First-principles data

Within r2SCAN, full-Heusler FeCo2Ge is found to have a conventional cell volume of 185.4 Å³, a number of atoms in the cell of 16 and a volume per atom of 11.59 Å³.
EuAsP9 in Cmc21 was studied in PBE+U, where its conventional cell volume (Z = 4) equals 985.2 Å³ and its volume per atom equals 22.39 Å³.
PbHgAsBr in R3m was studied in PBEsol, where its conventional cell volume (hexagonal axes) equals 423.6 Å³ and its number of formula units Z equals 3.
ZnHfTeO6 in P321 was studied in r2SCANh, where its conventional cell volume equals 317.0 Å³, its number of atoms in the cell equals 27 and its volume per atom equals 11.74 Å³.